First-principles data

At the GGA-PBEsol level, ordered MgS0.625Se0.375 (P3m1, No. 156) shows a unit cell volume (16 atoms) of 381.5 Å³.
At the r2SCAN+SOC level, Al6AgSr (P4/mmm, No. 123) shows a unit cell volume of 165.6 Å³ and a number of formula units Z of 1.
According to GFN1-xTB (tight binding), ordered Sn0.25Ge0.125Si0.625 (Cmm2, No. 35) has a unit cell volume of 377.9 Å³ and a number of atoms in the cell of 16.
At the rev-vdW-DF2 level, Hf2S2SeTe (P3m1, No. 156) shows a unit cell volume of 148.2 Å³, a number of formula units Z of 1 and a volume per atom of 24.71 Å³.
At the PET-OMat-S (machine-learned potential) level, SnHfO4 (I4_1/amd, No. 141) shows a unit cell volume of 317.7 Å³, a number of atoms in the cell of 24 and a volume per atom of 13.24 Å³.
According to vdW-DF3-opt2, PtAg (Fd-3m) has a unit cell volume of 511.5 Å³, a number of formula units Z of 16 and a volume per atom of 15.98 Å³.
According to r²SCAN, Al3Fe2 (P-3m1, No. 164) (remark: not the ground state; doubtful) has a unit cell volume of 73.39 Å³ and a number of atoms in the cell of 5.
At the PET-OMat-S (machine-learned potential) level, L10 CuNi (P4/mmm, No. 123) shows a unit cell volume of 22.37 Å³ and a number of atoms in the cell of 2.
At the r2SCAN+rVV10 level, NbHTeSe (R3m, No. 160) shows a unit cell volume (hexagonal axes) of 224.6 Å³ and a number of formula units Z of 3.
According to PET-OMat-S (machine-learned potential), Ni2Cu (P-3m1) has a unit cell volume (3 atoms) of 33.15 Å³.
According to PET-OMAD-S (machine-learned potential), NiSi3P4 (I-42m, No. 121) has a unit cell volume (Z = 2) of 276.4 Å³.
According to PET-OMat-S (machine-learned potential), Ti4MgO8 (F-43m, No. 216) has a unit cell volume (Z = 4) of 615.3 Å³ and a volume per atom of 11.83 Å³.
At the GGA-PBEsol level, Co6Ir3Pd (Pm, No. 6) shows a unit cell volume (10 atoms) of 122.1 Å³ and a volume per atom of 12.21 Å³.
According to AM05, LiNaCsF3 (I4mm, No. 107) has a unit cell volume (Z = 2) of 192.4 Å³ and a volume per atom of 16.04 Å³.
At the GGA-PBEsol level, aluminium oxide (C2/m, No. 12) shows a unit cell volume (30 atoms) of 272.2 Å³ and a volume per atom of 9.073 Å³.
At the LDA level, cubic perovskite barium titanium oxide shows a unit cell volume of 61.14 Å³ and a number of atoms in the cell of 5.
At the GGA-PBEsol level, lead ferrotantalate (P4/mmm, No. 123) shows a unit cell volume (Z = 1) of 125.4 Å³.
According to r²SCAN, CuSiPS (R3m) has a unit cell volume (hexagonal axes) of 211.9 Å³ and a number of atoms in the cell of 12.
At the EAM (force field) level, Ta2Ti2Cu3 (P3m1) shows a unit cell volume (7 atoms) of 106.1 Å³.
According to r2SCAN+rVV10, C13H8AgF3N2O3S2 (P-1, No. 2) has a unit cell volume (Z = 2) of 712.3 Å³.
At the r2SCAN+D3(BJ) level, In4NAs3 (Pmm2, No. 25) shows a unit cell volume (Z = 1) of 194.4 Å³.
At the GGA-PBEsol level, B4As3N (P-43m, No. 215) shows a unit cell volume (8 atoms) of 91.50 Å³.
At the PET-OMAD-S (machine-learned potential) level, ScAl3B8 (P6/mmm) shows a unit cell volume (12 atoms) of 105.0 Å³.
According to PET-OMAD-S (machine-learned potential), Zr3Ge3N8 (R-3m, No. 166) has a unit cell volume (hexagonal axes) of 496.5 Å³ and a number of atoms in the cell of 42.